First-principles data

| Formula | Space group | Case | Theory | Remark | Binding energy (energy released on pairing) for (Ti_Si-V_Si)^{×} from Ti_Si^{×} + V_Si^{×} [eV] |
|---|---|---|---|---|---|
| 4H-SiC | P63mc | Ti on Si's site next to a vacancy of Si | HSE06 hybrid DFT | Ti_Si–v_Si(0) can rearrange into a lower defect; Ti_Si–v_Si can rearrange into a lower defect; v_Si can rearrange into a lower defect | -0.04 |